When AlSbSiSe (P3m1, no. 156) is calculated with MACE-MPA-0+D3(BJ) (machine-learned potential), the Hill shear modulus is 13.72 GPa, the modulus of elasticity (Hill average) is 34.61 GPa, the C11 is 76.39 GPa, the C12 is 23.22 GPa, the C13 is 13.04 GPa and the C33 is 19.00 GPa.
We ran r2SCAN on Ti2Co3Zn2 (R-3m, no. 166) and found that its d ln M/d ln V is 4.93 and its B is 125 GPa.
We ran r²SCAN+rVV10 on C10H17NO5S (P-1, no. 2) and found that its mean net atomic charge of C from Bader analysis is 0.28 e, its mean net atomic charge of H from Bader analysis is 0.07 e, its mean net atomic charge of O from Bader analysis is -1.28 e, its mean net atomic charge of N from Bader analysis is -1.42 e and its mean net atomic charge of S from Bader analysis is 3.82 e.
When CrO2 (R3m, no. 160) is calculated with rVV10, the lowest ω_opt(Γ) (< 0 if imaginary) is 445.0 cm-1.
We ran r2SCAN on KAcO2 (R-3m, no. 166) and found that its mean atomic volume is 20.2 A^3/atom.
We ran r2SCAN on Sc4GePTe2 (P2/m, no. 10) (remark: metallic, and in good metals electrons carry most of the heat) and found that its B/G is 1.51, its longitudinal sound velocity is 5.46 km/s, its transverse speed of sound is 3.24 km/s, its average sound velocity is 3.59 km/s, its Θ_D is 378 K and its κ_ph,min is 0.83 W m⁻¹ K⁻¹.
We ran r2SCAN on Sr2Cu3InSn4 (P-4m2, no. 115) and found that its In quadrupolar coupling constant C_Q (absolute value) is 112 MHz and its highest ν_NQR(In) is 18.7 MHz.
We ran r²SCAN+rVV10 with HSE06 band edges on an orthorhombic Pd3Te2(110) contact on trigonal BaMg2As2(0001) (remark: this method failed a lab check: a barrier's change between two metals on one substrate) and found that its φ_Bn is 0.825 eV and its φ_Bp is 0.748 eV.
We ran r²SCAN with HSE06 band edges on Ni incorporated on the Ca sublattice in α-CaSiN2 (site 8c at 0.24 0.51 0.57) (remark: further charges may be stable) and found that its (2-/4-) transition level above the valence band is 4.68 eV.
We ran r2SCAN on La3CuO (Pnma) (remark: metallic, and in good metals electrons carry most of the heat) and found that its B/G is 2.49, its longitudinal sound velocity is 3.80 km/s, its transverse speed of sound is 1.95 km/s, its average sound velocity is 2.18 km/s, its Θ_D is 224 K and its κ_ph,min is 0.51 W m⁻¹ K⁻¹.
When ordered NiGe0.25Si0.75 (001) (P21/m, no. 11) (outermost layer Si, subsurface Ni, Ni, Si and Si) is calculated with r2SCAN, the electron work function is 4.50 eV.
When Cs2MoBr5 (P4/mmm, no. 123) is calculated with HISS (remark: not the ground state), the magnetization M is 0.38 μB per atom.